CaY2Si2S8 (Cc, monoclinic); r2SCAN meta-GGA; vibrational entropy (50 K): 36 J/(mol K); vibrational entropy (100 K): 117 J/(mol K); vibrational entropy (200 K): 260 J/(mol K); vibrational entropy (298 K): 365 J/(mol K); vibrational entropy (600 K): 575 J/(mol K); vibrational entropy (1000 K): 737 J/(mol K)
ordered Ba0.5Ca0.5Au (P4/mmm, tetragonal); r2SCAN meta-GGA; energy above hull: 45 meV/atom; cohesive energy: 3.52 eV/atom; states at Fermi level: 0.65 per eV per atom; unenhanced Sommerfeld coefficient: 3.06 mJ/(mol K²); density: 8.65 g/cm³; formation energy with spin-orbit coupling: -0.772 eV/atom
Ni3FeV4Te8 (Pm, monoclinic), double counting: fixed, bands: pbesol, kelvin: 600; PBEsol+DMFT at 600 K with a fixed double counting; magnetic ions' share of the states at the poorer edge of the gap by DMFT, taken as 0 if there is no gap or a wide band sets it: 0.00 %; electronic heat capacity coefficient by DMFT: 86 mJ/(mol K²)
Ti7TaC8 (Fm-3m, cubic); a learned potential, quasi-harmonic to first order, at constant pressure, on a structure that the potential relaxed and DFT didn't; heat capacity at constant pressure at 300 K by a learned potential: 274 J/(mol K)
a-Ge38Se40Te22; r²SCAN+rVV10 (remark: a learned potential made the glass); vibrational entropy at 300 K: 5.08 k_B per atom; zero-point energy: 25.3 meV/atom
HfVTi2S8 (P3m1, trigonal), cell parameters taken from HfZrTi2S8; PBEsol+DMFT; electronic heat capacity coefficient γ: 45.54 mJ/(mol K²)
Zr3Sn4Sb2 (C2); r2SCAN meta-GGA; energy above hull: 20 meV/atom; cohesive energy: 4.40 eV/atom; states at Fermi level: 0.33 per eV per atom; unenhanced Sommerfeld coefficient: 6.93 mJ/(mol K²); density: 8.04 g/cm³; formation energy with spin-orbit coupling: -0.489 eV/atom
Ni13In9 (Ni → Co substitution at 1 of 13 Ni sites); r2SCAN meta-GGA; volume change on forming from the elements: -14.20 %; heat of formation: -0.1018 eV/atom; energy above competing phases: 0.0802 eV/atom
Y2PIBr (P3m1, trigonal); r²SCAN+rVV10; energy above hull: 4 meV/atom; cohesive energy: 4.93 eV/atom; states at Fermi level: 0.27 per eV per atom; unenhanced Sommerfeld coefficient: 3.15 mJ/(mol K²); density: 4.80 g/cm³; formation energy with spin-orbit coupling: -1.893 eV/atom
Mn3Sn2S2 (R-3m, rhombohedral); r2SCAN meta-GGA; energy above hull: 239 meV/atom; cohesive energy: 3.58 eV/atom; states at Fermi level: 0.45 per eV per atom; unenhanced Sommerfeld coefficient: 7.35 mJ/(mol K²); density: 5.70 g/cm³; formation energy with spin-orbit coupling: -0.414 eV/atom
V5ZnAl4 (P4/mmm, tetragonal); r2SCAN meta-GGA; cohesive energy: 4.19 eV/atom; states at Fermi level: 0.66 per eV per atom; unenhanced Sommerfeld coefficient: 15.6 mJ/(mol K²); density: 4.95 g/cm³
Zr3Ag4Zn2 (Cccm, orthorhombic); r2SCAN meta-GGA; energy above hull: 24 meV/atom; cohesive energy: 3.65 eV/atom; states at Fermi level: 0.33 per eV per atom; unenhanced Sommerfeld coefficient: 7.02 mJ/(mol K²); density: 8.62 g/cm³
Th3SbAs3 (P2_13, cubic); r²SCAN+rVV10, quasi-harmonic to first order, at constant pressure, with the electrons' part, if any; heat capacity at constant pressure at 300 K by r2SCAN: 171.5 J/(mol K)
Li6Pt2Cu (R-3m, rhombohedral); r2SCAN meta-GGA; energy above hull: 0.0 meV/atom; cohesive energy: 3.14 eV/atom; states at Fermi level: 0.26 per eV per atom; unenhanced Sommerfeld coefficient: 5.49 mJ/(mol K²); density: 6.88 g/cm³; formation energy with spin-orbit coupling: -0.375 eV/atom
ScNb2Ge2 (P4/mbm, tetragonal); r2SCAN meta-GGA; energy above hull: 102 meV/atom; cohesive energy: 5.55 eV/atom; states at Fermi level: 0.39 per eV per atom; unenhanced Sommerfeld coefficient: 4.55 mJ/(mol K²); density: 7.20 g/cm³
Mn2Pd8S (P4/mmm, tetragonal); r2SCAN meta-GGA; energy above hull: 1 meV/atom; cohesive energy: 4.20 eV/atom; states at Fermi level: 0.44 per eV per atom; unenhanced Sommerfeld coefficient: 11.6 mJ/(mol K²); density: 9.98 g/cm³
Pd0.4Cu0.3Ni0.1P0.2 metallic glass; r2SCAN meta-GGA (remark: a learned potential made the glass); states at Fermi level: 0.37 per eV per atom; bare Sommerfeld coefficient: 1.06 ×10⁻⁴ k_B/K per atom
BiGeSbO6 (P-31c); r2SCAN meta-GGA; isochoric heat capacity (50 K): 29.7 J/(mol K); isochoric heat capacity (100 K): 67.5 J/(mol K); isochoric heat capacity (200 K): 130.5 J/(mol K); isochoric heat capacity (298 K): 167.4 J/(mol K); isochoric heat capacity (600 K): 207.0 J/(mol K); isochoric heat capacity (1000 K): 217.8 J/(mol K)
YPt5Ge2 (Immm, orthorhombic); r2SCAN meta-GGA; energy above hull: 58 meV/atom; cohesive energy: 5.77 eV/atom; states at Fermi level: 0.49 per eV per atom; unenhanced Sommerfeld coefficient: 9.12 mJ/(mol K²); density: 14.6 g/cm³; formation energy with spin-orbit coupling: -0.702 eV/atom
PuCm2O6 (P-3m1, trigonal); r2SCAN meta-GGA; cohesive energy: 6.37 eV/atom; states at Fermi level: 0.35 per eV per atom; unenhanced Sommerfeld coefficient: 0.99 ×10⁻⁴ k_B/K per atom; density: 11.65 g/cm³; net moment: 16 μB per formula unit; formation energy with spin-orbit coupling: -3.317 eV/atom
Mo2CrFe3 (R-3m, rhombohedral); r2SCAN meta-GGA; energy above hull: 199 meV/atom; cohesive energy: 4.59 eV/atom; states at Fermi level: 1.17 per eV per atom; unenhanced Sommerfeld coefficient: 16.56 mJ/(mol K²); density: 8.85 g/cm³
A15 V3Rh; r2SCAN meta-GGA; isochoric heat capacity (50 K): 12.4 J/(mol K); isochoric heat capacity (100 K): 47.6 J/(mol K); isochoric heat capacity (200 K): 80.8 J/(mol K); isochoric heat capacity (298 K): 90.4 J/(mol K); isochoric heat capacity (600 K): 97.2 J/(mol K); isochoric heat capacity (1000 K): 98.8 J/(mol K)
Zr10CoBi6 (P-31m, trigonal); r2SCAN meta-GGA; energy above hull: 18 meV/atom; cohesive energy: 4.86 eV/atom; states at Fermi level: 0.79 per eV per atom; unenhanced Sommerfeld coefficient: 31.8 mJ/(mol K²); density: 9.48 g/cm³; formation energy with spin-orbit coupling: -0.393 eV/atom
Mo5B6 (Cmmm); r²SCAN, harmonic; ratio of the lowest phonon gap's upper edge to its lower (1 if there is no gap) by r2SCAN: 1.53; zero-point energy by r2SCAN: 75.4 meV per atom; vibrational entropy at 298 K by r2SCAN: 180 J/(mol K)
Mg3Pt2Al (Fd-3m, cubic); r2SCAN meta-GGA; energy above hull: 0.0 meV/atom; cohesive energy: 4.20 eV/atom; states at Fermi level: 0.37 per eV per atom; unenhanced Sommerfeld coefficient: 5.16 mJ/(mol K²); density: 7.90 g/cm³; formation energy with spin-orbit coupling: -0.834 eV/atom
SrCaZnSi3 (Fmmm, orthorhombic); r2SCAN meta-GGA; energy above hull: 10 meV/atom; cohesive energy: 3.72 eV/atom; states at Fermi level: 0.38 per eV per atom; unenhanced Sommerfeld coefficient: 5.34 mJ/(mol K²); density: 3.50 g/cm³
Co21Fe57Mo10Ta12 metallic glass; r2SCAN meta-GGA (remark: a learned potential made the glass); vibrational entropy at 300 K: 3.79 k_B per atom; zero-point energy: 34.2 meV/atom
La2Rh2Al (C2/c); r2SCAN meta-GGA; energy above hull: 2 meV/atom; cohesive energy: 5.31 eV/atom; states at Fermi level: 0.43 per eV per atom; unenhanced Sommerfeld coefficient: 5.10 mJ/(mol K²); density: 7.62 g/cm³
NaCuPO4 (P212121); r2SCAN meta-GGA; isochoric heat capacity (50 K): 21.0 J/(mol K); isochoric heat capacity (100 K): 56.7 J/(mol K); isochoric heat capacity (200 K): 98.7 J/(mol K); isochoric heat capacity (298 K): 122.5 J/(mol K); isochoric heat capacity (600 K): 154.7 J/(mol K); isochoric heat capacity (1000 K): 166.6 J/(mol K)
K3Si(NO3)F6 (P6_3/mmc, hexagonal); r2SCAN meta-GGA; isochoric heat capacity (50 K): 80 J/(mol K); isochoric heat capacity (100 K): 150 J/(mol K); isochoric heat capacity (200 K): 220 J/(mol K); isochoric heat capacity (298 K): 260 J/(mol K); isochoric heat capacity (600 K): 315 J/(mol K); isochoric heat capacity (1000 K): 335 J/(mol K)
spinel MgTi2S4 (Fd-3m); r2SCAN meta-GGA; energy above hull: 66 meV/atom; cohesive energy: 4.86 eV/atom; states at Fermi level: 0.59 per eV per atom; unenhanced Sommerfeld coefficient: 9.66 mJ/(mol K²); density: 2.97 g/cm³
Sc4IrNi2Zn (R-3m, rhombohedral), -1.5% [1-100] uniaxial strain; PBEsol+DMFT; electronic heat capacity coefficient γ: 14.096 mJ/(mol K²)